First-principles data

ZrHg3 (No. 221) | r2SCAN | mass density 13.44 g/cm³ | E_hull (compound itself excluded from the hull) 6 meV atom⁻¹ | cohesive energy (E_coh) 1.88 eV atom⁻¹ | Fermi-level density of states 0.80 per eV per atom